Simulation summary

Formula	Theory	Slope of SFE versus solute concentration [mJ/m² per at.%]	γ$_{SF}$ of the pure metal [mJ/m²]	Lattice volume expansion per solute atom [Å³]
dilute alloy of Al in Ag	r2SCAN	-0.840	18.212	-2.461